{"compound": "AuPd2Zn", "space_group": "I4/mmm", "method": "DFT (PBEsol)", "unit cell volume (8 atoms) [Å³]": 119.1}
{"compound": "monoclinic Zn2SnSiN4", "space_group": "Pc", "method": "DFT (PBE)", "unit cell volume [Å³]": 194.5, "number of formula units Z": 2}
{"compound": "cubic Ba2HfPdO6", "space_group": "Fm-3m", "method": "DFT (LDA)", "unit cell volume (Z = 4) [Å³]": 517.6}
{"compound": "monoclinic TlPbCuO2", "space_group": "P21/m", "method": "r2SCAN+rVV10", "unit cell volume (Z = 2) [Å³]": 206.2}
{"compound": "Li2AgSn", "space_group": "Fm-3m", "method": "DFT (r2SCAN)", "unit cell volume (Z = 4) [Å³]": 272.6}
{"compound": "triclinic Mg2MnRuN4", "space_group": "P-1", "method": "DFT (r2SCAN)", "unit cell volume [Å³]": 150.2, "number of atoms in the cell": 16}
{"compound": "Ba2ScSnO6", "space_group": "Fm-3m", "method": "DFT (r2SCAN)", "unit cell volume [Å³]": 575.2, "number of formula units Z": 4, "volume per atom [Å³]": 14.38}
{"compound": "tetragonal SrCaNb2O6", "space_group": "P4/mmm", "method": "DFT (r2SCAN)", "unit cell volume (10 atoms) [Å³]": 129.7}
{"compound": "alpha-quartz-type aluminum phosphate", "method": "DFT (r2SCAN)", "unit cell volume [Å³]": 232.7, "number of atoms in the cell": 18}
{"compound": "orthorhombic Ba3Ga4", "space_group": "Immm", "method": "DFT (r2SCAN)", "unit cell volume (Z = 2) [Å³]": 458.2}
{"compound": "YRh2B2C", "space_group": "Fmmm", "method": "SevenNet-0 (machine-learned potential)", "unit cell volume [Å³]": 299.6, "number of formula units Z": 4}
{"compound": "trigonal GaSiO3", "space_group": "P-31m", "method": "hybrid DFT (HSE06)", "unit cell volume [Å³]": 114.9, "number of atoms in the cell": 10, "volume per atom [Å³]": 11.49}